First-principles data

Formula, Symmetry, Theory, Result
PbKFr2F6, Fm-3m, DFT-r2SCAN, magnitude of the spin contribution to the lead magnetic moment in the presence of SOC 0.17 μB
V2WCr, P4/mmm, DFT-r2SCAN, magnitude of the spin contribution to the vanadium magnetic moment in the presence of SOC 0.81 μB; magnitude of the spin contribution to the chromium magnetic moment in the presence of SOC 1.62 μB
Ir2CrScSb2, Pmn21, DFT-r2SCAN, magnitude of the spin contribution to the chromium magnetic moment in the presence of SOC 2.88 μB
Cs3Pu2O7, I4/mmm, DFT-r2SCAN, magnitude of the spin contribution to the plutonium magnetic moment in the presence of SOC 2.23 μB
SnBiNa2Br8, P2/m, r2SCAN+rVV10, magnitude of the spin contribution to the tin magnetic moment in the presence of SOC 0.20 μB
CrCoPt2, P4/mmm, DFT-r2SCAN, magnitude of the spin contribution to the chromium magnetic moment in the presence of SOC 3.16 μB; magnitude of the spin contribution to the cobalt magnetic moment in the presence of SOC 2.01 μB; net μ_spin (SOC) 1.18 μB per formula unit
PuFeKSe3, P21/m, r2SCAN+rVV10, magnitude of the spin contribution to the iron magnetic moment in the presence of SOC 3.29 μB; magnitude of the spin contribution to the plutonium magnetic moment in the presence of SOC 4.54 μB
NpPbRbCl6, P-31c, r2SCAN+U, magnitude of the spin contribution to the neptunium magnetic moment in the presence of SOC 3.58 μB; net μ_spin (SOC) 3.88 μB per formula unit
BiZrHf, I4mm, DFT-r2SCAN, magnitude of the spin contribution to the zirconium magnetic moment in the presence of SOC 0.19 μB
ReRb2S4, Pnma, r2SCAN+rVV10, magnitude of the spin contribution to the rhenium magnetic moment in the presence of SOC 0.43 μB; net μ_spin (SOC) 0.97 μB per formula unit
In2BiTe4, I4/m, r2SCAN+rVV10, magnitude of the spin contribution to the bismuth magnetic moment in the presence of SOC 0.39 μB
GaNiCoTa, F-43m, DFT-r2SCAN, magnitude of the spin contribution to the cobalt magnetic moment in the presence of SOC 1.34 μB
RuCs2Te3O12, R-3m, DFT-r2SCAN, magnitude of the spin contribution to the ruthenium magnetic moment in the presence of SOC 1.14 μB
UMgRb2Te4, P2/m, r2SCAN+rVV10, magnitude of the spin contribution to the uranium magnetic moment in the presence of SOC 2.08 μB; net μ_spin (SOC) 1.93 μB per formula unit
CoK5PoO2, P4/mmm, r2SCAN+rVV10, magnitude of the spin contribution to the cobalt magnetic moment in the presence of SOC 1.68 μB; magnitude of the spin contribution to the oxygen magnetic moment in the presence of SOC 0.16 μB
cobalt distannide, Cmce, DFT-r2SCAN, magnitude of the spin contribution to the cobalt magnetic moment in the presence of SOC 0.67 μB
Pt8NiFe2, C2/m, DFT-r2SCAN, magnitude of the spin contribution to the iron magnetic moment in the presence of SOC 3.42 μB; magnitude of the spin contribution to the nickel magnetic moment in the presence of SOC 0.98 μB; magnitude of the spin contribution to the platinum magnetic moment in the presence of SOC 0.31 μB; net μ_spin (SOC) 9.95 μB per formula unit
AlCuTlF6, C2, DFT-r2SCAN, magnitude of the spin contribution to the copper magnetic moment in the presence of SOC 0.78 μB; net μ_spin (SOC) 1.00 μB per formula unit
CuTi3Sn2(PO4)6, P1, r2SCAN+U, magnitude of the spin contribution to the copper magnetic moment in the presence of SOC 0.73 μB; net μ_spin (SOC) 1.00 μB per formula unit
InPt3Pd12, P4/mmm, DFT-r2SCAN, magnitude of the spin contribution to the palladium magnetic moment in the presence of SOC 0.05 μB; magnitude of the spin contribution to the platinum magnetic moment in the presence of SOC 0.06 μB; net μ_spin (SOC) 0.79 μB per formula unit
CoTi10Sb5, I422, DFT-r2SCAN, magnitude of the spin contribution to the cobalt magnetic moment in the presence of SOC 1.52 μB
RhCsTeO6, P312, DFT-r2SCAN, magnitude of the spin contribution to the rhodium magnetic moment in the presence of SOC 0.86 μB
Rh6MnW, P4/mmm, DFT-r2SCAN, magnitude of the spin contribution to the manganese magnetic moment in the presence of SOC 3.89 μB; net μ_spin (SOC) 4.05 μB per formula unit
RaCoPoO6, C2, r2SCAN+U, magnitude of the spin contribution to the cobalt magnetic moment in the presence of SOC 0.94 μB
MnCuTl2Cl6, I4/m, r2SCAN+U, magnitude of the spin contribution to the copper magnetic moment in the presence of SOC 0.50 μB; magnitude of the spin contribution to the manganese magnetic moment in the presence of SOC 4.33 μB; net μ_spin (SOC) 4.00 μB per formula unit
FeMgPb2O6, R3, r2SCAN+U, magnitude of the spin contribution to the iron magnetic moment in the presence of SOC 3.93 μB
Sn4Cu4La7SrO24, Pm, DFT-r2SCAN, magnitude of the spin contribution to the copper magnetic moment in the presence of SOC 0.54 μB
MnRh6Pt, P4/mmm, DFT-r2SCAN, magnitude of the spin contribution to the manganese magnetic moment in the presence of SOC 3.73 μB
CoTi6Sb2, P-62m, DFT-r2SCAN, magnitude of the spin contribution to the cobalt magnetic moment in the presence of SOC 0.39 μB
TlCuScBr6, C2, r2SCAN+U+rVV10, magnitude of the spin contribution to the copper magnetic moment in the presence of SOC 0.47 μB
PtNi2Co5, Pmmn, DFT-r2SCAN, magnitude of the spin contribution to the cobalt magnetic moment in the presence of SOC 2.00 μB; magnitude of the spin contribution to the nickel magnetic moment in the presence of SOC 0.78 μB; magnitude of the spin contribution to the platinum magnetic moment in the presence of SOC 0.40 μB; net μ_spin (SOC) 11.09 μB per formula unit
PuPtBa2O6, C2/m, DFT-r2SCAN, magnitude of the spin contribution to the plutonium magnetic moment in the presence of SOC 1.97 μB; net μ_spin (SOC) 1.92 μB per formula unit